DFT results

Q: What does r²SCAN give for Hf2WAl (#123)?
A: The density of states at the Fermi energy is 0.47 per eV per atom.

Task: estimate the r²SCAN result for HfZrCu (#63).
Answer: density of states at the Fermi energy 0.49 per eV per atom

Task: estimate the r²SCAN result for Sc2Pt9Bi (#123).
Answer: density of states at the Fermi energy 0.51 per eV per atom

Q: What does r²SCAN give for Fe3C (P6322)?
A: The density of states at the Fermi energy is 0.57 per eV per atom.